DFT results

WZ gallium arsenide by r²SCAN → mean linear thermal expansion at 300 K 6.5 ppm/K, mean linear thermal expansion from 300 to 1000 K 7.0 ppm/K, fully quasi harmonic thermal expansion at 300 K 6.7 ppm/K, mean Gruneisen parameter at 300 K 0.82, thermal pressure at 300 K 1.4 MPa/K, zero point swelling 0.37 % of volume; vs experiment: GaAs (F-43m): linear thermal expansion coefficient = 5.8 10⁻⁶/K (300 K), Grüneisen parameter = 0.72 (298 K)
In4SbAs3 (space group P-43m) by r2SCAN+rVV10 → mean linear thermal expansion at 300 K 5.2 ppm/K, mean linear thermal expansion from 300 to 1000 K 5.5 ppm/K, fully quasi harmonic thermal expansion at 300 K 5.3 ppm/K, mean Gruneisen parameter at 300 K 0.64, thermal pressure at 300 K 0.86 MPa/K, zero point swelling 0.28 % of volume